| compound | symmetry | theory | calculated electronic band gap [eV] |
|---|---|---|---|
| Cl5InK4 | I4/m | HSE12s | 4.03 |